## rhombohedral SrNiCuSi (R3m)
PBEsol results
minimum optical phonon frequency ω_min at the Γ point (imaginary modes negative): 80.25 cm-1
phonon resistivity ρ_ph perpendicular to c at T = 300 K: 8.724 μΩ-cm
300 K lattice-scattering resistivity along c: 92.19 μΩ-cm
λ_e-ph: 0.291
average distance an electron travels between collisions at 300 K: 10.44 nm

## monoclinic K2Li3I5 (C2/m)
r2SCAN+rVV10 results
electron effective mass at 14° from the a axis: 0.32 m₀
electron mass parallel to the b-axis: 0.33 m₀
m_e* at 14° from the ab-plane normal: 0.34 m₀

## monoclinic CdIn2SnAs3P (Cm)
r²SCAN results
Debye temperature from elastic wave velocities: 254.4 K

## monoclinic TlLuGeSe3 (P21/m)
r2SCAN+rVV10 results
principal EFG component V_zz at the Tl site: -10.0 ×10²¹ V/m²
electric field gradient asymmetry η at the thallium nucleus: 0.74
principal EFG component V_zz at the Lu site: -1.16 ×10²¹ V/m²
electric field gradient asymmetry η at the lutetium nucleus: 0.34
absolute value of the nuclear quadrupole coupling constant of lutetium: 98.2 MHz
highest NQR transition frequency for Lu: 20.8 MHz

## orthorhombic In2Al2PSb3 (Cmm2)
HSE06 results
mean atomic volume: 29.5 Å3/atom

## monoclinic PdC6N2H18Cl2 (C2/m)
r2SCAN+rVV10 results
E_above_hull: 90 meV atom⁻¹
cohesive energy of the solid: 3.93 eV/atom
mass per unit volume: 1.83 g/cc

## Sr4Al6WO16 (I-43m)
r²SCAN results
remark: signs depend on the cell's orientation
second harmonic generation (SHG) coefficient d14: 0.21 pm/V

## tetragonal ZrPd6Ag (P4/mmm)
r²SCAN results
mean net atomic charge of Zr from Bader analysis: 1.84 e
mean net atomic charge of Pd from Bader analysis: -0.33 e
mean net atomic charge of Ag from Bader analysis: 0.12 e

## trigonal RbK2YV2O8 (P-3m1)
r²SCAN results
m* of holes parallel to the (001) plane: 3.5 m₀
effective mass of holes in the c direction: 3.6 m₀

## F-43m NiMnSb(100) on Ia-3 AgSbF6(100)
r2SCAN+rVV10 results
minimum interfacial distance: 2.04 Å
interfacial dipole shift: -1.19 eV

## Pb4TiO6 (Cc)
r²SCAN results
shear modulus: 15.7 GPa
Young's modulus (Y): 40.6 GPa
Poisson's ratio (μ): 0.29
mass per unit volume: 7.72 g/cc
bulk modulus (K): 31.2 GPa
elastic anisotropy (universal index): 0.58

## tetragonal Zr4CoGa (P4/mcc)
HSE06 results
calculated VBM–CBM gap: 0.00 eV

## RbK2InAs2 (Ibam)
HSE06 results
calculated direct gap E_g^dir: 1.11 eV

## rhombohedral Cr2Br3Cl3 (R3)
r2SCAN+U+rVV10 results
sliding energy barrier: 0.98 meV/Å^2

## tetragonal Ga3AlP4 (I-42m)
r²SCAN results
remark: without LO-TO splitting
highest Γ-point phonon frequency: 445 cm-1

## I4/mmm WSi2(110) on R-3m KDyS2(10-14)
r2SCAN+rVV10 results
remark: this method failed a lab check: work of separation
work of separation W_sep: 1.04 J/m²